Computed values

V$_{4}$Mo$_{3}$Cr [P4/mmm, No. 123] by r2SCAN meta-GGA => net magnetic moment 0.34 μB/formula unit
K$_{2}$CuOsO$_{6}$ [I4/mmm, No. 139] by r2SCAN+U => net moment 0.00 μB/formula unit
Li$_{7}$CrN$_{4}$ [P-43m, No. 215] by r2SCAN meta-GGA => total spin moment 1.00 μB per formula unit
Cr$_{2}$TeSeBr [Pnma, No. 62] by r2SCAN meta-GGA (remark: the magnetic order is undecided) => total magnetic moment 7.0 μB/formula unit